When trigonal BaMg2N2O8 in P-3, trigonal is calculated with r2SCAN, the unit-cell volume (Z = 1) is 174.6 Å³.